First-principles data

Task: estimate the PBEsol+DMFT at 600 K with a fixed double counting result for NiCr in P4/mmm (double counting: fixed, kelvin: 600).
Answer: share of the density of states projected onto magnetic ions at the poorer gap edge in dynamical mean-field theory (0 if there is no gap or a wide band sets it) 0.0 %

Task: estimate the PBEsol+DMFT at 600 K result for CrBeCl4 in P42/mcm (double counting: following, kelvin: 600).
Answer: share of the density of states projected onto magnetic ions at the poorer gap edge in dynamical mean-field theory (0 if there is no gap or a wide band sets it) 73 % and site-averaged persistent magnetic moment μ_Cr in DMFT 4.0 μ_B

Task: estimate the PBEsol+DMFT at 600 K with a fixed double counting result for Ni3Mn2La in P6/mmm (double counting: fixed, kelvin: 600).
Answer: share of the density of states projected onto magnetic ions at the poorer gap edge in dynamical mean-field theory (0 if there is no gap or a wide band sets it) 0.0 %

Task: estimate the PBEsol+DMFT at 600 K with a fixed double counting result for WCoB in Pnma (double counting: fixed, kelvin: 600).
Answer: share of the density of states projected onto magnetic ions at the poorer gap edge in dynamical mean-field theory (0 if there is no gap or a wide band sets it) 0.0 %

Q: What does PBEsol+DMFT at 600 K with a fixed double counting give for FeTa2B2 in P4/mbm?
A: The share of the density of states projected onto magnetic ions at the poorer gap edge in dynamical mean-field theory (0 if there is no gap or a wide band sets it) is 0.0 % and the site-averaged persistent magnetic moment μ_Fe in DMFT is 1.6 μ_B.

Q: What does PBEsol+DMFT at 600 K with J = 0.77 eV and a fixed double counting give for Fe10B3 in C2/c (j: 0.77, double counting: fixed, kelvin: 600)?
A: The share of the density of states projected onto magnetic ions at the poorer gap edge in dynamical mean-field theory (0 if there is no gap or a wide band sets it) is 0.0 %.

Task: estimate the PBEsol+DMFT at 600 K with a fixed double counting result for Fe2LuGe2 in I4/mmm (double counting: fixed, kelvin: 600).
Answer: share of the density of states projected onto magnetic ions at the poorer gap edge in dynamical mean-field theory (0 if there is no gap or a wide band sets it) 0.0 %

Task: estimate the PBEsol+DMFT at 600 K with a fixed double counting result for Zr2Fe3Si in R-3m (double counting: fixed, kelvin: 600).
Answer: share of the density of states projected onto magnetic ions at the poorer gap edge in dynamical mean-field theory (0 if there is no gap or a wide band sets it) 0.0 %

Task: estimate the PBEsol+DMFT at 600 K result for CuF3 in R-3c (double counting: following, kelvin: 600).
Answer: share of the density of states projected onto magnetic ions at the poorer gap edge in dynamical mean-field theory (0 if there is no gap or a wide band sets it) 41 %

Task: estimate the PBEsol+DMFT at 600 K result for MnBa3Se5 in P63/m (double counting: following, kelvin: 600).
Answer: share of the density of states projected onto magnetic ions at the poorer gap edge in dynamical mean-field theory (0 if there is no gap or a wide band sets it) 0.0 %

Task: estimate the PBEsol+DMFT at 600 K result for NiMg3O4 in Pm-3m (double counting: following, kelvin: 600).
Answer: share of the density of states projected onto magnetic ions at the poorer gap edge in dynamical mean-field theory (0 if there is no gap or a wide band sets it) 45 %

Task: estimate the PBEsol+DMFT at 600 K with a fixed double counting result for V5S4 in I4/m.
Answer: share of the density of states projected onto magnetic ions at the poorer gap edge in dynamical mean-field theory (0 if there is no gap or a wide band sets it) 0.0 %

Q: What does PBEsol+DMFT at 600 K give for V2LaBaO6 in P4/mmm (double counting: following, kelvin: 600)?
A: The share of the density of states projected onto magnetic ions at the poorer gap edge in dynamical mean-field theory (0 if there is no gap or a wide band sets it) is 0.0 %.

Q: What does PBEsol+DMFT at 600 K with a fixed double counting give for Rh3Mn2As in P-3m1 (double counting: fixed, kelvin: 600)?
A: The share of the density of states projected onto magnetic ions at the poorer gap edge in dynamical mean-field theory (0 if there is no gap or a wide band sets it) is 0.0 % and the site-averaged persistent magnetic moment μ_Mn in DMFT is 3.9 μ_B.

Q: What does PBEsol+DMFT at 600 K with a fixed double counting give for Ni2FeCr in Pmma (double counting: fixed, kelvin: 600)?
A: The share of the density of states projected onto magnetic ions at the poorer gap edge in dynamical mean-field theory (0 if there is no gap or a wide band sets it) is 0.0 %.

Q: What does PBEsol+DMFT at 600 K give for BaCoO2 in P3121 (double counting: following, kelvin: 600)?
A: The share of the density of states projected onto magnetic ions at the poorer gap edge in dynamical mean-field theory (0 if there is no gap or a wide band sets it) is 58 % and the site-averaged persistent magnetic moment μ_Co in DMFT is 2.8 μ_B.

Q: What does PBEsol+DMFT at 600 K give for NiMnO3H in Cmc21?
A: The share of the density of states projected onto magnetic ions at the poorer gap edge in dynamical mean-field theory (0 if there is no gap or a wide band sets it) is 55 %.

Q: What does PBEsol+DMFT at 600 K give for MnNaF3 in Pnma (double counting: following, kelvin: 600)?
A: The share of the density of states projected onto magnetic ions at the poorer gap edge in dynamical mean-field theory (0 if there is no gap or a wide band sets it) is 0.0 % and the site-averaged persistent magnetic moment μ_Mn in DMFT is 4.9 μ_B.

Q: What does PBEsol+DMFT at 600 K with a fixed double counting give for NiCo5Hf2B2 in P4/mbm (double counting: fixed, kelvin: 600)?
A: The share of the density of states projected onto magnetic ions at the poorer gap edge in dynamical mean-field theory (0 if there is no gap or a wide band sets it) is 0.0 %.

Q: What does PBEsol+DMFT at 600 K with U = 6 eV and J = 0.82 eV give for YMnI in P-3m1 (u: 6.0, j: 0.82, double counting: following, kelvin: 600)?
A: The share of the density of states projected onto magnetic ions at the poorer gap edge in dynamical mean-field theory (0 if there is no gap or a wide band sets it) is 0.0 %.

Q: What does PBEsol+DMFT at 600 K give for inverse spinel Mn2FeO4 in Imma (double counting: following, kelvin: 600)?
A: The share of the density of states projected onto magnetic ions at the poorer gap edge in dynamical mean-field theory (0 if there is no gap or a wide band sets it) is 28 %.

Task: estimate the PBEsol+DMFT at 600 K with a fixed double counting result for Mn6PdAu2 in Immm (double counting: fixed, kelvin: 600).
Answer: share of the density of states projected onto magnetic ions at the poorer gap edge in dynamical mean-field theory (0 if there is no gap or a wide band sets it) 0.0 %

Task: estimate the PBEsol+DMFT at 600 K result for CrYTeO6 in P-31c.
Answer: share of the density of states projected onto magnetic ions at the poorer gap edge in dynamical mean-field theory (0 if there is no gap or a wide band sets it) 66 % and site-averaged persistent magnetic moment μ_Cr in DMFT 2.9 μ_B

Task: estimate the PBEsol+DMFT at 600 K result for orthorhombic TiLaO3 in Pnma (double counting: following, kelvin: 600).
Answer: share of the density of states projected onto magnetic ions at the poorer gap edge in dynamical mean-field theory (0 if there is no gap or a wide band sets it) 84 %